Computed values

[PBEsol] TaPt2 in Pnma: bulk modulus = 279 GPa
[r²SCAN] La3Fe2C6 in P21/m: bulk modulus = 88 GPa